DFT results

| formula | symmetry | theory | remark | result |
|---|---|---|---|---|
| BaMg4GeSi2 | P4/mmm | DFT-r2SCAN | - | net magnetic moment 0.00 μB/formula unit |
| Nb3CoFe2 | P4/mmm | DFT-PBEsol | another spin order may be lower | total magnetic moment 3.41 μB per formula unit |